Computed values

crystal	symmetry	method	result
Al3 As1 Ga1 P2 Sb1	Pmm2	PBEsol+D3(BJ)-ATM+SOC	cell volume V (8 atoms) 179.0 Å³
Al1 As1 O3	R-3	r²SCAN+rVV10	cell volume V (hexagonal axes) 370.2 Å³; number of atoms in the cell 30
Cr1 Fe1 Re8 Si6	I-42m	r²SCAN	cell volume V 421.4 Å³; number of formula units Z 2; volume per atom 13.17 Å³
wilkmanite (Ni3Se4)	C2/m	SevenNet-0 (machine-learned potential)	cell volume V (Z = 2) 236.2 Å³; volume per atom 16.87 Å³